Simulation summary

crystal & symmetry & theory & result \\
\hline
orthorhombic SnTi6N3 & Cmcm, orthorhombic & r²SCAN, for its lowest face & γs 1.49 J/m2; work function 3.72 eV \\
tetragonal Ga2CuAsSe2 & I-4m2, tetragonal & r²SCAN+rVV10, for its lowest face & γs 0.49 J/m2; surface ionisation potential (IP) of the facet 4.90 eV \\